Simulation summary

We ran r2SCAN meta-GGA on CeCsNaO3 (P2_1/m) and found that its energy separation between the two highest valence bands is 0.06 eV.
When Ag2O2Pd (Immm) is calculated with r2SCAN + SOC (remark: The undoped crystal's own electrons and holes change the coefficient by 10 μV/K or more up to 10¹⁸ per cm³ at 300 K, up to 10²⁰ at 600 K and up to 10²⁰ at 900 K, and the second set's often at heavier doping and lower temperature too. Those values, of which some even have their sign reversed, hang on the gap, and on giving electrons and holes the same relaxation time. r2SCAN usually makes a gap too narrow. HSE06 gives these bands a gap of 1.10 eV), the 300 K thermoelectric power (TEP) without doping is -13 μV/K, the 600 K thermoelectric power (TEP) without doping is -50 μV/K and the 900 K thermoelectric power (TEP) without doping is -65 μV/K.
When KMoO5Sb (P2_1/c) is calculated with r2SCAN meta-GGA, the K RMS displacement per axis at 298 K is 0.144 Å, the Mo RMS displacement per axis at 298 K is 0.108 Å, the Sb RMS displacement per axis at 298 K is 0.106 Å and the O RMS displacement per axis at 298 K is 0.148 Å.
When FeLaP (P4/nmm) is calculated with r2SCAN+rVV10, the net spin moment is 0.00 Bohr magnetons per atom.
We ran r2SCAN meta-GGA on the 237Np Mössbauer parameters of HNpSi (Cmcm) and found that its neptunium isomer shift referenced to NpAl2 is 14 mm/s.
When Al2Au2NbV (C2/m) is calculated with r2SCAN meta-GGA, the net spin moment is 0.31 Bohr magnetons per atom.
When Ga6GeTe10 (C2) is calculated with r2SCAN+rVV10, the germanium electric field gradient (V_zz) is 1.68 ×10²¹ V/m², the Ge quadrupolar asymmetry parameter η_Q is 0.39, the Ge NQCC (absolute value) is 7.98 MHz and the highest nuclear quadrupole resonance frequency of germanium is 1.31 MHz.
When Ag2Se3Te2 (P-1) is calculated with r2SCAN+rVV10, the number of electrons in occupied 4d states per Ag atom is 9.8, the centre of gravity of the occupied Ag 4d states with respect to the Fermi energy is -4.38 eV, the number of electrons in occupied 5s states per Te atom is 1.9, the centre of gravity of the occupied Te 5s states with respect to the Fermi energy is -11.39 eV, the number of electrons in occupied 5p states per Te atom is 3.8 and the centre of gravity of the occupied Te 5p states with respect to the Fermi energy is -3.41 eV.